First-principles data

When a (100)-oriented CuLi4NCl2 surface [#71] (9.0 Å thick layer) is calculated with DFT-HSE06, the theoretical band gap Eg is 0.61 eV.
When InTa2Ti2 [#139] is calculated with DFT-r2SCAN, the superconducting gap Δ is 0.22 meV, the relative width of the superconducting gap distribution is 71 %, the London penetration length is 55 nm, the coherence length is 240 nm, the phonon-enhanced Sommerfeld coefficient is 16 mJ/(K² mol of formula units) and the total DOS at the Fermi level (both spins) is 0.90 per eV per atom.
When B1 manganese(II) oxide is calculated with PBE+D3 (remark: D3 may have made this false), the spin moment at the Mn site is 4.06 μ_B. In the lab, MnO (Fm-3m) shows an ordered moment of 4.79 μB (for Mn).
We ran DFT-r2SCAN on IrCo3Fe2Ti6 [#107] (biaxial ε∥ = -4.5%, (110) plane) (remark: doubtful) and found that its volume is 12.9 Å³/atom.